- BiCsO3 (space group #148): r²SCAN average Bader charge of Cs 0.88 e, average Bader charge of Bi 2.53 e, average Bader charge of O -1.14 e
- InTe (indium monotelluride) (space group #187), at T = 300 K: r2SCAN+rVV10 median phonon group velocity (heat-carrying modes, κ_max direction) 1.2 km s⁻¹, median τph (heat carriers, highest-κ direction) 49 ps
- CaCuGe2 (space group Cmcm): r²SCAN CIELAB lightness 73, CIE a* 4, CIELAB b* (+ yellow, − blue) -1, chroma C* 4
- a-In2O3-ZnO-SnO2 (molar ratio 24.2:39.8:36): r2SCAN+rVV10 (remark: a learned potential made the glass) mass density (ρ) 6.460 g/cm3, Young's modulus of elasticity 107.514 GPa, average number of nearest neighbors per cation 5.310, mean bond distance 2.087 Å, ΔEf -1.713 eV/atom
- Ge2MnZr (space group #55), non-spin-polarized: r²SCAN calculated density 7.84 g/cm3, atomisation energy per atom 4.55 eV/atom, density of states at the Fermi energy 0.936 per eV per atom
- Cu3Pt2 (space group #166): r²SCAN 400–700 nm absorption cross section per volume of a sphere in water in the small-particle limit 19 μm²/μm³, 700–1350 nm absorption cross section per volume of a sphere in water in the small-particle limit 3.0 μm²/μm³
- GaSr3Zn3 (space group #12): r²SCAN (remark: metallic, and in good metals electrons carry most of the heat) B/G ratio 1.82, longitudinal sound velocity vL 3.47 km s⁻¹, transverse elastic wave velocity vt 1.95 km s⁻¹, average acoustic velocity 2.17 km s⁻¹, θD 213 K, κ_min 0.45 W/mK
- TlSe-type thallium indium ditelluride(101), film thickness 10.8 Å: PBEsol surface energy σ 0.4 J m-2